Computed values

At the r2SCAN+rVV10 level, Pt3HfSe8 [C2/m, #12] shows a unit cell volume of 553.7 Å³, a number of formula units Z of 2 and a volume per atom of 23.07 Å³.
According to PBE0, CuHgSe2O6 [P2_1/c, #14] has a cell volume of 613.2 Å³ and a number of formula units Z of 4.
According to PET-OMat-S (machine-learned potential), IrLa2Ba [R-3m, #166] has a unit cell volume (hexagonal axes) of 493.6 Å³ and a number of formula units Z of 3.
According to r2SCAN+rVV10, CrBi2SbS6 [P2_1/m, #11] has a unit cell volume of 939.6 Å³, a number of atoms in the cell of 40 and a volume per atom of 23.49 Å³.